| crystal | theory | remark | n-SBH [eV] | p-SBH [eV] |
|---|---|---|---|---|
| Nb2AlC on diamond(110) | r2SCAN with HSE06 band edges | this method failed its lab check | 4.41 | 0.89 |
| Sb<sub>2</sub>S<sub>3</sub> (100) (Pnma) contacted by Pt<sub>2</sub>Si<sub>3</sub> (10-10) (P6<sub>3</sub>/mmc) | r2SCAN+rVV10 with HSE06 band edges | this method failed a lab check: a barrier's change between two metals on one substrate | 0.567 | 1.22 |